First-principles data

## Ba$_2$CoIr in R3m, No. 160
r2SCAN+rVV10 results
interband ε2 (3 eV): 13
interband ε2 (5 eV): 4.1

## Mg$_5$RhPt$_4$ in P4/mmm, No. 123
DFT (r2SCAN) results
interband ε2 (0.5 eV): 97
interband ε2 (0.75 eV): 57
interband ε2 (1 eV): 36
interband ε2 (1.25 eV): 28
interband ε2 (1.5 eV): 23
interband ε2 (2 eV): 15